Calculated properties

At the r2SCAN with spin–orbit coupling level, CoGaMnTi in Pmmm, No. 47 shows an orbital moment μL of Co for spins parallel to the c axis of 0.064 μB and a mL(Co) with spins along the a direction of 0.050 μB.
According to r2SCAN with spin–orbit coupling, AgPdV₃ in I4mm, No. 107 has a Pd orbital magnetic moment (spin quantization axis along [1 1̄ 0]) of 0.001 μB and a Pd orbital magnetic moment (spin quantization axis along [110]) of 0.005 μB.
According to r2SCAN with spin–orbit coupling, Br₄Li₂V in Cmmm, No. 65 has a V orbital moment for magnetization along the b axis of -0.007 μB and a mL(V) with spins along the a direction of -0.006 μB.
At the r2SCAN with spin–orbit coupling level, CrPdZr₂ in P4/mmm, No. 123 shows an orbital moment μL of Cr for spins parallel to the c axis of -0.030 μB, an orbital moment μL of Pd for spins parallel to the c axis of 0.003 μB, a mL(Cr) with spins along the a direction of -0.024 μB and a mL(Pd) with spins along the a direction of -0.001 μB.